First-principles data

compound & symmetry & method & remark & SiO$_{2}$–WO$_{2}$ mixing energy (P42/mnm endmembers as reference) [meV/atom] \\
\hline
W$_{3}$SiO$_{8}$ & No. 71 & PET-OMAD-S (machine-learned potential) & doubtful: the cell and its end members may not have kept one structure & 71.95 \\